Simulation summary

[r²SCAN] CaH4As2O8 in P-1: electrons per atom (filled shells, O 2p) = 5.0, band centre from the valence band top (filled shells, O 2p) = -2.23 eV
[r²SCAN] K3IO5 in #129: electrons per atom (filled shells, K 3p) = 6.0, band centre from the valence band top (filled shells, K 3p) = -12.19 eV, electrons per atom (filled shells, I 5p) = 1.5, band centre from the valence band top (filled shells, I 5p) = -5.79 eV, electrons per atom (filled shells, O 2p) = 5.0, band centre from the valence band top (filled shells, O 2p) = -2.28 eV
[r²SCAN] Sc2Cu2Sb in #127: electrons per atom (filled shells, Sb 5p) = 4.0, band centre from the Fermi level (filled shells, Sb 5p) = -3.58 eV
[r²SCAN] Sr2Ni4SbAs3 in #115: electrons per atom (filled shells, As 4s) = 1.7, band centre from the Fermi level (filled shells, As 4s) = -11.51 eV, electrons per atom (filled shells, As 4p) = 4.1, band centre from the Fermi level (filled shells, As 4p) = -3.79 eV
[r²SCAN] Na3TlO2 in #62: electrons per atom (filled shells, Tl 6s) = 1.5, band centre from the valence band top (filled shells, Tl 6s) = -4.65 eV, electrons per atom (filled shells, Tl 6p) = 1.2, band centre from the valence band top (filled shells, Tl 6p) = -1.82 eV, electrons per atom (filled shells, O 2p) = 5.2, band centre from the valence band top (filled shells, O 2p) = -1.61 eV
[r²SCAN] LaY2Ag6 in P6/mmm: electrons per atom (filled shells, La 5d) = 2.4, band centre from the Fermi level (filled shells, La 5d) = -2.13 eV, electrons per atom (filled shells, La 4f) = 0.2, band centre from the Fermi level (filled shells, La 4f) = -1.89 eV, electrons per atom (filled shells, Y 4d) = 2.1, band centre from the Fermi level (filled shells, Y 4d) = -1.99 eV
[r²SCAN] In2SiF6 in #186: electrons per atom (filled shells, F 2p) = 5.6, band centre from the valence band top (filled shells, F 2p) = -4.40 eV
[r²SCAN] Mg7Rh3 in C2/m: electrons per atom (filled shells, Rh 4d) = 9.0, band centre from the Fermi level (filled shells, Rh 4d) = -2.19 eV